| Formula | Space group | Method | Result |
|---|---|---|---|
| Cs$_7$Co$_4$F$_{15}$ | P2$_1$/c | r2SCAN+U | calculated least direct gap 3.80 eV |
| Ca4TcN5 | I4 | HSE06 | calculated least direct gap 2.07 eV; calculated band gap with spin-orbit coupling 1.91 eV |
| monazite-type LaAsO$_4$ | - | GW (G0W0 from r2SCAN) | calculated least direct gap 7.46 eV; quasiparticle weight at valence top 0.78; quasiparticle weight at conduction bottom 0.83; calculated band gap with spin-orbit coupling 7.34 eV; calculated least direct gap with spin-orbit coupling 7.46 eV |
| CsKCaH4 | I4mm | HSE06 | calculated least direct gap 4.22 eV; calculated band gap with spin-orbit coupling 4.20 eV |
| Ba$_3$Ge$_6$O$_9$N$_4$ | P3 | HSE06 | calculated least direct gap 4.87 eV; calculated band gap with spin-orbit coupling 4.76 eV |
| BaZrSi$_2$O$_7$ | P2$_1$/c | HSE06 | calculated least direct gap 6.67 eV; calculated band gap with spin-orbit coupling 6.65 eV |
| Tl$_2$Ce$_2$PaS$_6$ | C2/m | HSE06 | calculated least direct gap 2.10 eV |
| TlBiF$_4$ | P2$_1$/m | PBE0 | calculated least direct gap 5.73 eV; density 8.00 g/cm³; energy above competing phases 14 meV/atom |
| CsKTiSeS$_2$ | C2/m | HSE06 | calculated least direct gap 2.24 eV; calculated band gap with spin-orbit coupling 2.23 eV |
| FrEuBi | P4/nmm | HSE06 | calculated least direct gap 0.99 eV |
| alpha-LiAlO2 | R-3m | HSE06 | calculated least direct gap 8.53 eV |
| NaAgBr$_4$ | P2$_1$/c | HSE06 | calculated least direct gap 1.16 eV; calculated band gap with spin-orbit coupling 1.05 eV |